Calculated properties

Q: What does DFT-r2SCAN give for antiperovskite FeCo₃N?
A: The magnetic moment is 1.60 μ_B/atom.

Q: What does DFT-r2SCAN give for trigonal Ac₃CuAl₂O₉ (actinium copper aluminum oxide) [P3̄m1]?
A: The effective mass of electrons in the (001) plane is 1.8 m_e and the electron effective mass along the c axis is 2.2 m_e.

Task: estimate the DFT-PBEsol result for orthorhombic Fe-Pd-Cu-Pt compound Fe₂Pd₄CuPt [Cmmm].
Answer: average volume per atom 13.7 Å3/atom

Task: estimate the DFT-HSE06 result for cubic La₃CSb [Pm3̄m].
Answer: theoretical band gap Eg 0.00 eV

Task: estimate the DFT-r2SCAN result for Ni6Zn5Al [P2/m].
Answer: unscreened plasma frequency 6.10 eV, Fermi-surface rms average of vF 7.66 ×10⁵ m/s, interconnect figure of merit ρλ 10.7 ×10⁻¹⁶ Ω m², lowest plasma frequency ωp 5.15 eV, largest intraband plasma frequency 7.64 eV and ρ0λ along the best axis 6.97 ×10⁻¹⁶ Ω m²

Task: estimate the DFT-r2SCAN result for orthorhombic lithium antimonate (LiSbO₃) [Pnna].
Answer: electron polaron coupling constant α 1.91, stabilisation energy of the electron polaron 135 meV, electron effective mass including polaronic renormalisation 0.63 m_e, hole Fröhlich parameter αh 4.99, polaron binding energy Ep (holes) 369 meV and averaged LO-phonon energy ELO 69 meV

Task: estimate the DFT-r2SCAN result for a F-on-O substitution adjacent to a vacancy on the Sn sublattice in tetragonal tin monoxide.
Answer: E(d = 4.24 Å) − E(nearest pair) for q = -1 (lowest found) 0.52 eV and E(d = 4.41 Å) − E(nearest pair) for q = -1 (lowest found) 0.31 eV

Q: What does DFT-r2SCAN give for rhombohedral Sr-La-Rh compound SrLa₂Rh [R3m]?
A: The closest La–Rh contact distance is 2.86 Å and the dNN(Sr–Sr) is 4.21 Å.

Task: estimate the r2SCAN+rVV10 with HSE06 band edges result for Li on Sr's site in Sr2GaSiP [P21/m] (site 2e at 0.18 0.25 0.4, in the growth that favours it most).
Answer: E_form (EF at midgap) 1.74 eV

Task: estimate the r2SCAN+rVV10 with HSE06 band edges result for a vacancy on the Mo sublattice in 3R-molybdenum ditelluride (in the growth regime where the defect forms most readily) (remark: further charges may be stable).
Answer: formation energy in the +1 charge state with the Fermi level at the valence band maximum 2.59 eV, formation energy in the 0 charge state with the Fermi level at the valence band maximum 2.89 eV, formation energy in the -1 charge state with the Fermi level at the valence band maximum 3.46 eV, formation energy in the -2 charge state with the Fermi level at the valence band maximum 4.25 eV, formation energy in the -3 charge state with the Fermi level at the valence band maximum 5.43 eV and formation energy in the -4 charge state with the Fermi level at the valence band maximum 6.82 eV

Task: estimate the DFT-HSE06 result for the Cu interstitial in glassy O₆₀Y₄₀ (mean of the individual site values) (remark: this method missed its lab check; a learned potential made the glass).
Answer: vertical transition level (0 → +1) relative to the valence band maximum 3.02 eV, 0 → +1 charge transition level below the conduction band bottom, atoms fixed in the relaxed structure of charge state 0 2.13 eV, vertical transition level (0 → -1) relative to the valence band maximum 5.19 eV, 0 → -1 charge transition level below the conduction band bottom, atoms fixed in the relaxed structure of charge state 0 -0.05 eV, vertical transition level (-1 → 0) relative to the valence band maximum 2.52 eV and -1 → 0 charge transition level below the conduction band bottom, atoms fixed in the relaxed structure of charge state -1 2.63 eV

Q: What does DFT-r2SCAN give for tetragonal W₃MoO₁₂ (tungsten molybdenum oxide) [I4mm] (at 3 gigapascals)?
A: The average volume per atom is 13.8 Å3/atom.

Task: estimate the r2SCAN+U result for orthorhombic BaGd₂CoO₅ (barium gadolinium cobalt oxide) [Immm].
Answer: avg. spin mag. moment per Gd (own + induced) 7 Bohr magnetons and avg. spin mag. moment per Co (own + induced) 3 Bohr magnetons

Q: What does r2SCAN+rVV10 with HSE06 band edges give for a spinel MgSc₂S₄(110)/cuprite Cu₂O(110) junction?
A: The valence band offset (MgSc₂S₄ relative to Cu₂O) is -1.11 eV and the conduction band offset (MgSc₂S₄ relative to Cu₂O) is -0.46 eV.

Q: What does DFT (LDA) give for monoclinic ZrPtSe₃Te [Cm] (at 1 gigapascals)?
A: The mean density of states in a window of roughly ±0.2 eV centred on EF is 0.257 states/eV per atom.

Q: What does r2SCAN+rVV10 give for Sc(0001) on a LiNbO₃(112̄0) (lithium niobate type) substrate (remark: this method failed its lab check)?
A: The work of separation (WoS) is 3.08 J/m², the Wad (capped at 2γ_metal) is 3.00 J/m² and the contact angle (CA) is 0 degrees.

Q: What does DFT-r2SCAN give for orthorhombic platinum silicide?
A: The optical absorption per unit volume of a small spherical particle in water between 400 and 700 nm is 10 μm²/μm³ and the optical absorption per unit volume of a small spherical particle in water between 700 and 1350 nm is 9.0 μm²/μm³.

Task: estimate the r2SCAN+U+rVV10 result for Cs3Cr2Br9 [P63/mmc] (at 300 K).
Answer: cubic force at classical thermal amplitudes (% of harmonic) 22, percentage share of four-phonon interactions in the scattering of heat-conducting phonons 12 and coherence contribution to lattice thermal conductivity in percent 20

Q: What does r2SCAN+rVV10 give for triclinic C₁₈H₂₁N [P1̄]?
A: The average QTAIM charge of C is 0.05 e, the average QTAIM charge of H is 0.02 e and the average QTAIM charge of N is -1.31 e.

Task: estimate the r2SCAN+rVV10 result for α-Al(100) on top of orthorhombic NiGe(001).
Answer: work of interfacial separation 2.21 J/m², closest atomic contact across the interface 2.47 Å and work function difference (Al minus NiGe) -0.20 eV

Task: estimate the DFT-r2SCAN result for cubic Mn-Al compound MnAl₂ [Fd3̄m].
Answer: g(EF) 0.43 per eV per atom

Q: What does r2SCAN+rVV10 give for rhombohedral PaTa₆Cl₁₈ (protactinium tantalum chloride) [R3̄]?
A: The E above hull is 0.0 meV per atom, the E_coh is 4.94 eV atom⁻¹, the mass density is 5.11 g/cm³ and the ΔHf (incl. SOC) is -1.716 eV atom⁻¹.

Q: What does DFT-r2SCAN give for Sc2CuSi2 [P4/mbm]?
A: The formation enthalpy is -0.69 eV atom⁻¹.

Task: estimate the DFT-r2SCAN result for orthorhombic Mg-Zn compound Mg₃Zn₁₃ [Amm2].
Answer: Zn 3d projected DOS at the Fermi level (states/eV per Zn atom) 0.008